DFT results

Compound	Symmetry	Case	Method	Remark	Result	measured
Mg2FeMoO6	P1	-	r²SCAN+U	-	stiffness coefficient c<sub>11</sub> 251 GPa; stiffness coefficient c<sub>12</sub> 111 GPa; stiffness coefficient c<sub>13</sub> 87.6 GPa; stiffness coefficient c<sub>22</sub> 233 GPa; stiffness coefficient c<sub>23</sub> 78.6 GPa; stiffness coefficient c<sub>33</sub> 231 GPa	-
In<sub>4</sub>As<sub>2</sub>PSb	#82	+1% biaxial strain in the (001) plane	GFN1-xTB (tight binding)	-	V/N 29.2 Å³ per atom	-
In<sub>2</sub>TeS<sub>4</sub>	#87	at 300 K	r²SCAN+rVV10	-	κ<sub>L</sub> ∥ a (within one 100 nm grain) 2.5 W/(m·K); κ<sub>L</sub> along b in a single 100 nm grain 2.5 W/(m·K); lattice thermal conductivity along the c axis within a single 100 nm grain 2.7 W/(m·K)	-
ScRuGa<sub>5</sub>	#123	-	DFT-r2SCAN	-	average Bader volume of Sc 11.3 Å3; average Bader volume of Ru 19.3 Å3; average Bader volume of Ga 17.5 Å3	-
V<sub>2</sub>SiTe<sub>4</sub>	#14	-	r²SCAN+rVV10	-	mean energy of the filled tellurium 5p states measured from the valence band edge -2.97 eV	-
stannite Cu<sub>2</sub>HgGeS<sub>4</sub>	#121	-	r²SCAN + SOC	The undoped crystal's own electrons and holes change the coefficient by 10 μV/K or more up to 10¹⁹ per cm³ at 600 K and up to 10²⁰ at 900 K, and the second set's often at heavier doping and lower temperature too. Those values, of which some even have their sign reversed, hang on the gap, and on giving electrons and holes the same relaxation time. r2SCAN usually makes a gap too narrow. HSE06 gives these bands a gap of 1.09 eV	300 K thermoelectric power (TEP) without doping -384 uV/K; 600 K thermoelectric power (TEP) without doping -175 uV/K; 900 K thermoelectric power (TEP) without doping -118 uV/K	-
LaCo<sub>5</sub>Zn<sub>7</sub>	#44	-	DFT-r2SCAN	-	Zn 3d orbital occupancy per atom 10; DOS-weighted average of E − E<sub>F</sub> over occupied Zn 3d states -7.51 eV	-
CaLa<sub>2</sub>S<sub>2</sub>F<sub>4</sub>	#139	at 600 K	DFT-r2SCAN	-	lattice thermal conductivity κ<sub>L</sub> in the a direction 2.2 W/(m·K); LTC along the b-axis 2.2 W/(m·K); c-axis lattice thermal conductivity 1.4 W/(m·K)	-
a-ZrO<sub>2</sub> covered by Zr<sub>3</sub>Y	-	-	DFT-r2SCAN	a learned potential made the glass; this method failed a lab check: effective work function on HfO₂	WF_eff 3.66 eV	-
Li<sub>4</sub>ZrS<sub>4</sub>	#12	-	r²SCAN shifted to the HSE06 gap	-	principal refractive index at 589 nm (axis inclined 6° to c) 2.40; refractive index at 589 nm nearly normal to the bc plane 2.47; refractive index along the b axis at 589 nm 2.75	-
YNi3B2	P6/mmm	-	DFT-r2SCAN	-	density 7.189 g/cm³; average nearest-neighbor distance 2.238 Å; a 4.956 Å; lattice parameter c 3.112 Å; average Ni-site bond length (4 nearest neighbors) 2.114 Å	-
Zn<sub>2</sub>FeCr<sub>3</sub>O<sub>8</sub>	#166	-	r²SCAN+U	-	net magnetic moment μ 0.00 μ_B/atom	-
V2C	Pbcn	-	DFT-r2SCAN	-	max. phonon frequency 742 cm^-1; average phonon wavenumber 395 cm^-1; Debye temp. (from avg. phonon frequency) 757 K; largest phonon DOS gap 213 cm^-1; zero-point energy (ZPE) 73.4 meV atom⁻¹; constant-volume specific heat (Cv, 298 K) 0.481 J/(g K)	V2C (phase not stated): Debye temperature 490 K (calorimetric, low-temperature specific heat)
Rb<sub>2</sub>SiBr<sub>6</sub>	#225	-	r²SCAN+rVV10	-	d<sub>NN</sub>(Si–Br) 2.41 Å; d<sub>NN</sub>(Rb–Br) 3.64 Å	-
IrSbTe	#14	-	mBEEF	-	formation energy -0.50 eV per atom	-
Ga2MoO5	P21/c	-	DFT-r2SCAN	-	V/N 10.1 Å³ per atom	-
KAgO2	Pmmm	-1% biaxial strain in the (001) plane	DFT-PBEsol	-	calculated band gap 0.66 eV	-
HfPN<sub>3</sub>	#15	hole-type charge carriers	HSE06 + SOC	-	thermopower S with 1e+18 carriers/cm³ at 300 K 556 uV/K; thermopower S with 1e+19 carriers/cm³ at 300 K 358 uV/K; thermopower S with 1e+20 carriers/cm³ at 300 K 174 uV/K; thermopower S with 1e+21 carriers/cm³ at 300 K 52 uV/K	-
(111) silver(I) selenate surface	#70	Ag-terminated, with O beneath, from the bulk band edges	DFT-HSE06	-	surface ionisation energy 6.87 eV	-
MnPd<sub>6</sub>Ge	#123	-	DFT-r2SCAN	-	EFG V<sub>zz</sub> (Mn) 0.42 ×10²¹ V/m²; Mn quadrupolar asymmetry parameter η<sub>Q</sub> 0.00; Mn quadrupolar coupling constant C<sub>Q</sub> (absolute value) 3.38 MHz; max. NQR freq. (Mn) 1.01 MHz; EFG V<sub>zz</sub> (Ge) -0.79 ×10²¹ V/m²; Ge quadrupolar asymmetry parameter η<sub>Q</sub> 0.00	-
VRh<sub>6</sub>Ir	#123	-	DFT-r2SCAN	-	Bader partial charge averaged over V sites 1.27 e; Bader partial charge averaged over Rh sites -0.18 e; Bader partial charge averaged over Ir sites -0.18 e	-
La3SnO	Pm-3m	-	r²SCAN+rVV10	-	B<sub>0</sub> 78 GPa	-
HgNO2	P21/c	at 1.5 GPa	DD-RSH-CAM+SOC	-	calculated band gap 4.29 eV	-
Al<sub>5</sub>WCo<sub>4</sub>	#123	-	DFT (LDA)	-	electronic density of states near the Fermi level (within about 0.2 eV) 0.624 states/eV per atom	-